Simulation summary

AgMg₃Sr (space group No. 11) was studied in r2SCAN meta-GGA, where its states at the Fermi level per eV per atom of its element (Sr 4d) equals 0.84 and its states at the Fermi level per eV per atom of its element (Ag 4d) equals 0.027.

Within r2SCAN with HSE06 band edges, a hydrogen interstitial in Ba₃O₉Te₂ (space group No. 194) (in the growth that favours it most) is found to have a formation energy with Fermi level in mid gap of 0.32 eV.

Within r2SCAN meta-GGA, Au₂TiV₅ (space group No. 115) is found to have a calculated band gap with spin-orbit coupling of 0.00 eV.

Be₄O₇Te (space group No. 216) was studied in DFT (PBEsol), where its lowest optical phonon at the zone centre (negative if imaginary) equals 161.7 cm⁻¹, its mean lattice thermal conductivity at 300 K equals 61.38 W/(m K) and its mean lattice thermal conductivity at 300 K with a single isotope of each element equals 64.65 W/(m K).